[r²SCAN+rVV10] Ta4CuS8 (P-1): Cu 3d PDOS per atom integrated over occupied states = 9.6, E_F-referenced center of mass of the occupied Cu 3d partial DOS = -2.50 eV, Ta 5d PDOS per atom integrated over occupied states = 3.9, S 3p PDOS per atom integrated over occupied states = 4.5, E_F-referenced center of mass of the occupied S 3p partial DOS = -3.70 eV
[r²SCAN] Ga2Ag3Ba (Cmcm): Ba 5p PDOS per atom integrated over occupied states = 6.0, E_F-referenced center of mass of the occupied Ba 5p partial DOS = -14.20 eV, Ag 4d PDOS per atom integrated over occupied states = 9.8, E_F-referenced center of mass of the occupied Ag 4d partial DOS = -5.24 eV, Ga 4s PDOS per atom integrated over occupied states = 1.3, E_F-referenced center of mass of the occupied Ga 4s partial DOS = -6.64 eV
[r²SCAN] Sr2Ga3Sn (Fmmm): Sn 5p PDOS per atom integrated over occupied states = 3.3, E_F-referenced center of mass of the occupied Sn 5p partial DOS = -2.45 eV
[r²SCAN+U] KBa2CeF8 (I-4m2): K 3p PDOS per atom integrated over occupied states = 6.0, VBM-referenced center of mass of the occupied K 3p partial DOS = -13.27 eV, Ba 5p PDOS per atom integrated over occupied states = 5.9, VBM-referenced center of mass of the occupied Ba 5p partial DOS = -12.41 eV, Ce 5d PDOS per atom integrated over occupied states = 0.9, VBM-referenced center of mass of the occupied Ce 5d partial DOS = -5.82 eV
[r²SCAN] CrIr5 (Cmmm): Cr 3d PDOS per atom integrated over occupied states = 5.0, E_F-referenced center of mass of the occupied Cr 3d partial DOS = -2.48 eV, Ir 5d PDOS per atom integrated over occupied states = 7.8, E_F-referenced center of mass of the occupied Ir 5d partial DOS = -3.79 eV
[r²SCAN] In2Mg7Ba3 (P2/m): Ba 5p PDOS per atom integrated over occupied states = 6.0, E_F-referenced center of mass of the occupied Ba 5p partial DOS = -14.07 eV, In 5s PDOS per atom integrated over occupied states = 1.7, E_F-referenced center of mass of the occupied In 5s partial DOS = -5.37 eV, In 5p PDOS per atom integrated over occupied states = 3.7, E_F-referenced center of mass of the occupied In 5p partial DOS = -1.58 eV
[r²SCAN+rVV10] C38H28N2O8 (P-1): N 2p PDOS per atom integrated over occupied states = 3.6, VBM-referenced center of mass of the occupied N 2p partial DOS = -4.20 eV
[r²SCAN] In4Ag4La3 (Immm): La 5d PDOS per atom integrated over occupied states = 2.2, E_F-referenced center of mass of the occupied La 5d partial DOS = -1.89 eV, La 4f PDOS per atom integrated over occupied states = 0.1, E_F-referenced center of mass of the occupied La 4f partial DOS = -1.49 eV, Ag 4d PDOS per atom integrated over occupied states = 9.7, E_F-referenced center of mass of the occupied Ag 4d partial DOS = -5.21 eV